Computed values

## BaNiO2 [Cmcm], (100) surface, 14.1 Å film
r²SCAN results
remark: doubtful: the gap is so narrow that the bands may be crossed or inverted
calculated bandgap energy: 0.10 eV

## orthorhombic ScNiIr [Imma, no. 74]
r²SCAN results
400–700 nm absorption cross section per volume of a sphere in water in the small-particle limit: 13 μm²/μm³
700–1350 nm absorption cross section per volume of a sphere in water in the small-particle limit: 3.6 μm²/μm³

## B2 LuIr [Pm-3m, no. 221]
r²SCAN results
400–700 nm absorption cross section per volume of a sphere in water in the small-particle limit: 29 μm²/μm³
700–1350 nm absorption cross section per volume of a sphere in water in the small-particle limit: 3.7 μm²/μm³

## KSnAs [P63mc]
HSE06+SOC results
intrinsic Saa(600 K): -728 μV/K
intrinsic Saa(900 K): -560 μV/K
undoped thermopower at 600 K with ∇T along c: 214 μV/K
undoped thermopower at 900 K with ∇T along c: 240 μV/K

## trigonal AcFeN2 [P3_121, no. 152]
r²SCAN results
energy above the ground-state hull: 0.0 meV/atom
cohesive energy Ec: 5.38 eV atom⁻¹
D_calc: 8.15 g cm⁻³
DFT+SOC formation energy: -0.937 eV atom⁻¹

## orthorhombic Zr8Co3Cu [C222, no. 21], biaxially strained by +0.5% in the (010) plane
MACE-MPA-0 (machine-learned potential) results
cell volume per atom: 18.7 Å^3/atom

## cubic MoCr4Zn [F-43m, no. 216]
r2SCAN+rVV10 results
formation enthalpy: 0.29 eV atom⁻¹

## monoclinic CsKPbSe2 [C2/m, no. 12]
r2SCAN+rVV10 results
average QTAIM atomic volume of Cs: 41.0 Å³
average QTAIM atomic volume of K: 23.4 Å³
average QTAIM atomic volume of Pb: 36.3 Å³
average QTAIM atomic volume of Se: 44.8 Å³

## P21/c La2Si2O7(001) on P-4m2 AlInP2(001) [zincblende (100)], fit 3
r2SCAN+rVV10 results
work of separation: 0.794 J/m^2
shortest distance across the interface: 2.16 Å

## monoclinic La2Al2Ge3 [C2/m, no. 12]
Meep, on r2SCAN+rVV10 results
wire-grid extinction ratio (ER) at λ = 193 nm: 14.1 dB
wire-grid polarizer transmittance at 193 nm: 31 %

## monoclinic Fr6H5Br [C2/m, no. 12]
r2SCAN+rVV10 results
cell volume per atom: 36.2 Å^3/atom

## alpha-aluminum(III) oxide, (Zr_{Al}–Cl_{O}) defect complex
HSE results
magnetic moment (q = +2): 0 μ_B
magnetic moment (q = +1): 1 μ_B